Calculated properties

According to r²SCAN+rVV10 with HSE06 band edges, a Se monovacancy in Ca2Bi2Se5 in P-3m1 (2d site at (1/3, 2/3, 0.41)) has a charge-state transition level (0/-2) referenced to the VBM of 1.34 eV and a charge-state transition level (0/-2) under the CBM of 0.10 eV. According to DD-RSH-CAM, O vacancy in witherite (BaCO3) in Pnma (site 8d at 0.08 0.04 0.82) has a charge-state transition level (+2/+1) referenced to the VBM of 3.45 eV, a charge-state transition level (+2/+1) under the CBM of 5.65 eV, a charge-state transition level (+1/0) referenced to the VBM of 4.57 eV, a charge-state transition level (+1/0) under the CBM of 4.53 eV, a charge-state transition level (0/-1) referenced to the VBM of 8.12 eV and a charge-state transition level (0/-1) under the CBM of 0.98 eV. According to HSE06, a substitutional S impurity at the F site in hexagonal tungsten bronze-type AlF3 (16h position, fractional coordinates 0.18, 0.11, 0.53) (remark: further charges may be stable) has a charge-state transition level (+3/+2) referenced to the VBM of 1.29 eV, a charge-state transition level (+3/+2) under the CBM of 8.97 eV, a charge-state transition level (+2/+1) referenced to the VBM of 2.61 eV, a charge-state transition level (+2/+1) under the CBM of 7.65 eV, a charge-state transition level (+1/0) referenced to the VBM of 3.47 eV and a charge-state transition level (+1/0) under the CBM of 6.78 eV. According to r²SCAN with HSE06 band edges, a K monovacancy in K2(OH)Br in P21/m (reduced coordinates (0.2, 0.25, 0.38), position 2e) (remark: further charges may be stable) has a charge-state transition level (0/-1) referenced to the VBM of 2.02 eV and a charge-state transition level (0/-1) under the CBM of 3.15 eV.